Calculated properties

Crystal & Space group & Case & Theory & Remark & Result \\
\hline
rhombohedral Al$_{2}$AsGa$_{3}$P$_{4}$ & R3m, rhombohedral & (0001) in-plane biaxial strain of +1.5% & r2SCAN meta-GGA & - & hole effective mass (harmonic mean over directions) 0.260 m0 \\
triclinic C$_{10}$H$_{6}$Se$_{2}$ & P$\bar{1}$, triclinic & at 0.5 GPa & rVV10 & - & hole effective mass (harmonic mean over directions) 1.719 m0 \\
wurtzite CuH & - & - & TPSS & - & hole effective mass (harmonic mean over directions) 0.506 m0 \\
monoclinic C$_{3}$Ge$_{2}$InNSi & Pm, monoclinic & lattice parameters set to GaSiGe$_{2}$C$_{3}$N values & DFT-LDA & - & hole effective mass (harmonic mean over directions) 0.615 m0 \\
rhombohedral BaBi$_{2}$O$_{6}$Pd & R3, rhombohedral & - & DFT (PBEsol) & doubtful: two programs disagree under PBEsol & hole effective mass (harmonic mean over directions) 1.733 m0 \\
LaCO & C2/m & - & DFT (PBEsol) & doubtful & hole effective mass (harmonic mean over directions) 2.113 m0 \\
chalcopyrite AlCuTe$_{2}$ & - & (001) in-plane biaxial strain of +3% & DFT (PBEsol) & - & hole effective mass (harmonic mean over directions) 0.223 m0; E$_{strain}$ 9.732 meV/atom; average in-plane stress (σ$_{xx}$ + σ$_{yy}$)/2 (tensile > 0) 1.903 GPa \\
trigonal F$_{6}$NiSn$_{2}$ & P$\bar{3}$, trigonal & - & r2SCAN+rVV10 & - & hole effective mass (harmonic mean over directions) 3.220 m0; largest local magnetic moment (spin contribution) 1.743 μB \\
CO2 & P42/mnm & at 0.5 GPa & SCAN+rVV10 & doubtful & hole effective mass (harmonic mean over directions) 2.604 m0 \\
monoclinic CdSeTe$_{2}$Zn$_{2}$ & P2, monoclinic & - & DFT (PBEsol) & doubtful: the gap is so narrow that the bands may be inverted & hole effective mass (harmonic mean over directions) 0.311 m0 \\
rhombohedral Bi$_{2}$CaNa$_{4}$ & R$\bar{3}$m, rhombohedral & - & r2SCAN meta-GGA & - & hole effective mass (harmonic mean over directions) 0.433 m0 \\
cubic IrLiSbSc & F$\bar{4}$3m, cubic & - & DFT-LDA & - & hole effective mass (harmonic mean over directions) 0.322 m0 \\
monoclinic Cs$_{2}$F$_{6}$KNa$_{3}$ & C2, monoclinic & - & r2SCAN meta-GGA & doubtful & hole effective mass (harmonic mean over directions) 2.501 m0 \\
orthorhombic Al$_{3}$InSb$_{5}$Sc & Imm2, orthorhombic & - & TM & - & hole effective mass (harmonic mean over directions) 0.421 m0 \\
trigonal Cd$_{5}$Hg$_{3}$S$_{7}$Se & P3m1, trigonal & lattice parameters set to Hg$_{3}$Zn$_{5}$S$_{7}$Se values & r2SCAN meta-GGA & - & hole effective mass (harmonic mean over directions) 0.298 m0 \\
CsCl-type SrTe & Pm-3m & at 2 GPa & DFT (PBEsol) & doubtful: the gap is so narrow that the bands may be inverted & hole effective mass (harmonic mean over directions) 0.235 m0 \\
monoclinic CuNbO$_{3}$ & P2$_{1}$/c, monoclinic & - & DFT (PBEsol) & - & hole effective mass (harmonic mean over directions) 2.345 m0; G$_{VRH}$ 51.73 GPa; isotropic Young's modulus in the Voigt–Reuss–Hill (VRH) scheme 142.3 GPa; median photon energy of the optical transitions 3.168 eV; Poisson's ratio from the Hill-averaged bulk and shear moduli 0.376 \\
trigonal AgCl$_{6}$Cs$_{2}$Ir & P$\bar{3}$m1, trigonal & - & LDA+SOC & - & hole effective mass (harmonic mean over directions) 4.518 m0 \\